Simulation summary

r²SCAN gives PtCu3 (Pm-3m) (remark: without LO-TO splitting) a highest Γ-point phonon frequency of 233 1/cm.

r²SCAN predicts that Pb3TiO6 (P4bm) (remark: without LO-TO splitting) has a highest Γ-point phonon frequency of 798 1/cm.

PET-OMat-S (machine-learned potential) gives tetragonal WMoCuAl5 (No. 123) (remark: without LO-TO splitting) a highest Γ-point phonon frequency of 382 1/cm.

PBEsol gives Ga2AlAs3 (I-4m2) (on the lattice of Ga2AlP3) (remark: without LO-TO splitting) a highest Γ-point phonon frequency of 423 1/cm.

PET-OMAD-S (machine-learned potential) predicts that hcp lutetium (-1% uniaxial strain along [0001]) (remark: without LO-TO splitting) has a highest Γ-point phonon frequency of 116 1/cm.

PBEsol+D3 gives GaBP2 (P3m1) (remark: without LO-TO splitting) a highest Γ-point phonon frequency of 713 1/cm.

PBEsol predicts that cubic AgCu2Ge (No. 225) (remark: without LO-TO splitting) has a highest Γ-point phonon frequency of 175 1/cm.

PBE predicts that LiInO2 (I41/amd) (remark: without LO-TO splitting) has a highest Γ-point phonon frequency of 528 1/cm.

r2SCAN+rVV10 gives monoclinic BaV2O6 (barium metavanadate) (No. 12) (remark: without LO-TO splitting) a highest Γ-point phonon frequency of 946 1/cm.

optB88-vdW predicts that zinc-blende FeN (F-43m) (+1.6% uniaxial strain along [110], other dimensions held) (remark: without LO-TO splitting) has a highest Γ-point phonon frequency of 629 1/cm.

PBE predicts that gamma-titanium aluminide (at 6 GPa) (remark: without LO-TO splitting) has a highest Γ-point phonon frequency of 329 1/cm.

PBEsol gives tetragonal Sr2ZnN2 (No. 139) (remark: without LO-TO splitting) a highest Γ-point phonon frequency of 661 1/cm.